| Formula | Space group | System | Functional | Remark | Result |
|---|---|---|---|---|---|
| diamond cubic silicon | - | nearest-neighbor $\mathrm{C_{i}}$–$\mathrm{Te_{Si}}$ pair | DFT-r2SCAN | the host may rearrange around Te_Si–C_i(+1) | (+/2+) double donor level above the valence band 0.10 eV |
| Al$_4$SnSe$_7$ | Pc | point defect $\mathrm{V_{Se}}$, 2a (0.37, 0.42, 0.69) | r2SCAN+rVV10 with HSE06 band edges | - | (0/2+) transition level above the valence band 0.78 eV; (0/2+) transition level below the conduction band 2.43 eV; (2−/0) transition level above the valence band 2.54 eV; (2−/0) transition level below the conduction band 0.67 eV |
| orthorhombic lanthanum yttrium oxide | - | point defect $\mathrm{F_{O}}$, 8d site (0.19, 0.57, 0.69) | DFT-HSE06 | further charges may be stable | (−/+) transition level above the valence band 5.37 eV; (−/+) transition level below the conduction band 0.96 eV |
| cubic indium phosphide | F$\bar{4}$3m | nearest-neighbor $\mathrm{Zn_{In}}$–$\mathrm{Be_{In}}$ pair | DFT-HSE06 | the host may rearrange around Be_In–Zn_In(0) | (2−/0) transition level above the valence band 0.39 eV; (2−/0) transition level below the conduction band 0.96 eV |
| ferroelectric orthorhombic hafnium oxide | - | nearest-neighbor $\mathrm{Ta_{Hf}}$–$\mathrm{Si_{Hf}}$ pair | DFT-HSE06 | some electrons of Si_Hf–Ta_Hf(-6) may be the host's own; Si_Hf–Ta_Hf(-6) may not be converged; some electrons of Si_Hf–Ta_Hf(-7) may be the host's own; Si_Hf–Ta_Hf(-7) may not be converged; the host may rearrange around Si_Hf–Ta_Hf(-6) | (7−/6−) transition level above the valence band 5.85 eV; (7−/6−) transition level below the conduction band 0.24 eV |
| Ga$_2$TeS$_2$ | Cc | point defect $\mathrm{Mg_{Ga}}$, 4a (0.15, 0.41, 0.48) | DFT-HSE06 | further charges may be stable | (0/+) donor level above the valence band 0.08 eV; (0/+) donor level below the conduction band 2.45 eV; (−/0) acceptor level above the valence band 0.33 eV; (−/0) acceptor level below the conduction band 2.20 eV |
| Ba2Si3O8 | P21/c | F on O's site, site 4e at 0.23 0.23 0.48 | r2SCAN with HSE06 band edges | - | (−/+) transition level above the valence band 4.97 eV; (−/+) transition level below the conduction band 1.33 eV |
| Ba$_2$GeSb$_4$S$_{10}$ | P4$_2$/mbc | point defect $\mathrm{V_{S}}$, 16i Wyckoff site with reduced coordinates (0.02, 0.32, 0.13) | DD-RSH-CAM | further charges may be stable | (0/2+) transition level above the valence band 0.76 eV; (0/2+) transition level below the conduction band 1.37 eV |
| zinc rhodium oxide spinel | - | point defect $\mathrm{Rh_{i}}$ | r2SCAN with HSE06 band edges | further charges may be stable | (2+/3+) triple donor level above the valence band 0.54 eV; (2+/3+) triple donor level below the conduction band 2.37 eV; (+/2+) double donor level above the valence band 1.29 eV; (+/2+) double donor level below the conduction band 1.61 eV; (0/+) donor level above the valence band 1.45 eV; (0/+) donor level below the conduction band 1.45 eV |
| KF·2H$_2$O | Pmc2$_1$ | point defect $\mathrm{F_{i}}$ | r2SCAN+rVV10 with HSE06 band edges | - | (0/+) donor level above the valence band 1.18 eV; (0/+) donor level below the conduction band 6.09 eV; (−/0) acceptor level above the valence band 2.19 eV; (−/0) acceptor level below the conduction band 5.08 eV |
| KLi4NbO5 | P-1 | N on O's site, site 2i at 0.42 0.71 0.87 | DFT-HSE06 | - | (2+/3+) triple donor level above the valence band 0.96 eV; (2+/3+) triple donor level below the conduction band 4.64 eV; (0/2+) transition level above the valence band 1.53 eV; (0/2+) transition level below the conduction band 4.07 eV; (−/0) acceptor level above the valence band 1.89 eV; (−/0) acceptor level below the conduction band 3.70 eV |
| amorphous zinc-tin-oxygen (20 at.% Zn, 20 at.% Sn and 60 at.% O) | - | point defect $\mathrm{Hf_{Sn}}$, averaged over sites | DFT-HSE06 | this method failed its lab check; a learned potential made the glass | (0/+) donor level above the valence band 0.76 eV; (0/+) donor level below the conduction band 1.74 eV |